DFT results

Crystal, Symmetry, System, Theory, Remark, Electron effective mass [m_0]
PbZrO3, Pbam, -, optPBE-vdW, -, 0.39
ordered AlTe₀.₂₅S₀.₇₅, Cm, -, HSE06+D3(BJ), doubtful, 0.52
SbAsSe₄, P-1, -, vdW-DF-C09, -, 0.45
Ba₂Ta₂S₇, C2/m, -, r2SCAN+rVV10, -, 1.50
Ca₂FeAlPO₃, P4/nmm, -, hybrid DFT (HSE06), -, 0.79
SrCuScTeS₂, Cmcm, -, DFT (r2SCAN), -, 0.93
GeSe, Cmcm, -, r2SCAN+rVV10, -, 0.27
Mg₂PbCl₆, P-31m, under biaxial strain of +3% in the (0001) plane, DFT (PBEsol), -, 0.80
Li₂PbHfF₈, I-4, -, DFT (r2SCAN), -, 3.40
Cs₂PuTa₃O₁₂, R-3m, -, DFT (r2SCAN), -, 2.00
ordered In₀.₈₇₅Ga₀.₁₂₅Se₀.₆₂₅S₀.₃₇₅, P3m1, at 4.5 GPa, rVV10, doubtful: the gap is so narrow that the bands may be inverted, 0.07
C5H4I2OS2, C2/c, -, r2SCAN+D3(BJ)-ATM, -, 1.02
TiAs₂O₇ (titanium pyroarsenate), C2/c, -, DFT (r2SCAN), -, 1.70
C₂HCl₅, Pnma, "uniaxial ε_[001] = +2.4%, ε⊥ = 0", rVV10, -, 1.91
Pr₃OsI₃, P2₁/m, -, r2SCAN+rVV10, -, 1.20
BaIn₂TiF₈, P2/m, -, r2SCAN+U, -, 3.80